crystal & symmetry & functional & result \\
\hline
SiZn$_{4}$ & I-42m & DFT-PBEsol & cell volume V 166.3 Å³; number of formula units Z 2 \\
NbAu2 & I4/mmm & MACE-MPA-0 (machine-learned potential) & unit cell volume 107.1 Å³; number of formula units Z 2 \\
BiOS$_{2}$Y & Ima2 & DFT (LDA) & unit cell volume 393.6 Å³; number of formula units Z 4 \\
MoSi & P2$_{1}$3 & MACE-MPA-0 (machine-learned potential) & unit cell volume 116.7 Å³; number of atoms in the cell 8 \\
WNi2Zn3 & P4/mmm & DFT-PBEsol & volume of the conventional unit cell (Z = 1) 75.00 Å³ \\
Pu2InGa & P4/mmm & PET-OMat-S (machine-learned potential) & unit cell volume 93.99 Å³; number of formula units Z 1 \\
In$_{4}$N$_{3}$P & P3m1 & DFT (r2SCAN) & unit cell volume 142.3 Å³; number of atoms in the cell 8; volume per atom 17.79 Å³ \\
GeRu$_{8}$Sn$_{3}$Ti$_{4}$ & Pm-3m & PET-MAD-S 1.6 (machine-learned potential) & volume of the conventional unit cell 238.7 Å³; number of formula units Z 1 \\